r²SCAN+rVV10 gives a WN(0001) [P-6m2]/Rb2Te(111) [Fm-3m] stack a shortest film–substrate distance of 2.73 Å and an interface dipole potential step ΔV of 3.68 eV.
r²SCAN+rVV10 predicts that a Mo2GaC(0001) [P63/mmc]/Th3N4(0001) [R-3m] stack has a shortest film–substrate distance of 2.09 Å and an interface dipole potential step ΔV of 1.86 eV.